tetragonal BaRh4Ir4Ga6Bi2 (P4/mmm) | r2SCAN | cell volume V: 298.4 Å³ | number of formula units Z: 1 | volume per atom: 17.55 Å³
tetragonal La2NiCuC (P4/mmm) | HSE06 | volume of the conventional unit cell (5 atoms): 103.1 Å³
orthorhombic Ni2CuIn5 (Imm2) | r2SCAN | unit cell volume (16 atoms): 315.4 Å³
triclinic Li2IrTeSe5 (P-1) | r2SCAN | cell volume V: 1537 Å³ | number of formula units Z: 8
tetragonal La2MgRh4Sb3 (P-4m2) | r2SCAN | cell volume V: 212.1 Å³ | number of atoms in the cell: 10
monoclinic Ra2BiTaO6 (C2) | HSE06 | cell volume V (40 atoms): 661.2 Å³
orthorhombic NbNi5 (Cmmm) | HSE06 | cell volume: 137.6 Å³ | number of atoms in the cell: 12
tetragonal LuCo4B4 (P4_22_12) | r2SCAN | conventional cell volume (Z = 2): 177.5 Å³
Ga3As2Sb (I-4m2) | PBE | cell volume V (12 atoms): 311.1 Å³ | volume per atom: 25.92 Å³
orthorhombic CrGa (Pnma) | r2SCAN | unit-cell volume (8 atoms): 117.1 Å³
cubic mercuric telluride (F-43m) | PBE | cell volume V (Z = 4): 294.9 Å³
zinc-blende AlP (F-43m) | GFN1-xTB (tight binding) | cell volume: 172.0 Å³ | number of formula units Z: 4
tetragonal Al2PbSnO6 (P4/mmm) | vdW-DF-C09 | cell volume V: 142.7 Å³ | number of formula units Z: 1
rhombohedral PbBrI (R3m) | rev-vdW-DF2 | unit-cell volume (hexagonal axes): 351.3 Å³ | number of formula units Z: 3
γ-magnesium hydride | WC | cell volume V (Z = 4): 118.8 Å³ | volume per atom: 9.898 Å³
tetragonal VTiRh6 (P4/mmm) | r2SCAN+SOC | unit cell volume (Z = 1): 109.5 Å³